Simulation summary

## Na2PbHgCl6 (R3), -1.5% uniaxial strain along [1-100]
GGA-PBEsol results
lowest zone-center optical phonon frequency (negative if imaginary): 49.71 1/cm
average ε_∞: 3.894
polarization-averaged long-wavelength refractive index: 1.973

## MnAgF6 (R-3), at the lattice parameters of ReAgF6
MACE-MPA-0 (machine-learned potential) results
lowest zone-center optical phonon frequency (negative if imaginary): 49.09 1/cm

## ScSeF (C2/m), on the lattice of InSeF
SevenNet-l3i5+D3(BJ) (machine-learned potential) results
lowest zone-center optical phonon frequency (negative if imaginary): 56.51 1/cm

## Al5P3As2 (R3m), -1.2% (0001) biaxial strain
r²SCAN results
lowest zone-center optical phonon frequency (negative if imaginary): 59.84 1/cm
κ_l,avg (300 K): 56.03 W/m-K
lattice thermal conductivity κ_⊥ (normal to c) at 300 K: 66.74 W/m-K
c-axis lattice thermal conductivity at 300 K: 34.63 W/m-K
isotropic average of the lattice thermal conductivity tensor at 300 K in the absence of isotopic disorder: 56.03 W/m-K

## HfTiNbZn (P4mm)
GGA-PBEsol results
lowest zone-center optical phonon frequency (negative if imaginary): 120.8 1/cm
phonon-limited basal-plane resistivity at 300 K: 33.11 micro-ohm cm
c-axis resistivity due to electron-phonon scattering at 300 K: 69.36 micro-ohm cm
electron-phonon coupling constant λ: 0.828
electronic mean free path ℓ at 300 K: 2.317 nm

## Hf2N2Se (P-3m1)
r²SCAN results
lowest zone-center optical phonon frequency (negative if imaginary): 114.8 1/cm
κ_l,avg (300 K): 16.45 W/m-K
lattice thermal conductivity κ_⊥ (normal to c) at 300 K: 20.63 W/m-K
c-axis lattice thermal conductivity at 300 K: 8.105 W/m-K
isotropic average of the lattice thermal conductivity tensor at 300 K in the absence of isotopic disorder: 18.17 W/m-K

## Hf4P (Pm-3m)
r²SCAN results
lowest zone-center optical phonon frequency (negative if imaginary): -56.39 1/cm

## Co2Pd2GeSi (P4mm)
HSE results
remark: doubtful
lowest zone-center optical phonon frequency (negative if imaginary): -246.9 1/cm